Computed values

Al4AuBa3 (Pmmn, #59)
functional: DFT-r2SCAN
color coordinate L*: 76
CIELAB red-green coordinate a*: 1
CIELAB b*: 2
chroma C*: 2

CuGaNbZn (Pmmm, #47)
functional: DFT-r2SCAN
formation energy: -0.23 eV per atom

C20H16ClNO (P-1, #2)
functional: r2SCAN+rVV10
average C Bader charge: 0.07 e
average H Bader charge: 0.08 e
average O Bader charge: -1.20 e
average N Bader charge: -1.28 e
average Cl Bader charge: -0.28 e

RbBi5Te8 (C2/m), Te vacancy, site 4i at 0.07 0 0.67
functional: DFT-HSE06
remark: further charges may be stable
ε(+2/0) − Ev: 0.76 eV
Ec − ε(+2/0): 0.42 eV